According to r²SCAN+rVV10, orthorhombic Ba3Pd2Bi3 (space group Cmcm) has a volume of the conventional unit cell of 1004 Å³, a number of atoms in the cell of 32 and a volume per atom of 31.36 Å³.

At the MACE-MPA-0 (machine-learned potential) level, cubic Fe2AlSi (space group Fm-3m) shows a unit cell volume (16 atoms) of 172.3 Å³.

At the DFT (r2SCAN) level, hexagonal AuCoO2 (space group P6_3/mmc) shows a unit-cell volume of 87.58 Å³ and a number of atoms in the cell of 8.

According to BLYP+D3(BJ)-ATM, monoclinic La3LuO6 (space group Cm) has a volume of the conventional unit cell (Z = 2) of 312.8 Å³.

At the DFT (r2SCAN) level, tetragonal Sc2CuSi2 (space group P4/mbm) shows a cell volume V of 165.4 Å³, a number of atoms in the cell of 10 and a volume per atom of 16.54 Å³.

At the HISS level, tetragonal YGa2Ge2 (space group I4/mmm) shows a conventional cell volume (10 atoms) of 201.7 Å³.

According to DFT-PBEsol, orthorhombic HfSiCSn (space group Pmm2) has a volume of the conventional unit cell of 147.3 Å³ and a number of atoms in the cell of 8.

At the WC level, tetragonal MgAu2Se4 (space group I4_1/a) shows a cell volume V of 619.8 Å³ and a number of formula units Z of 4.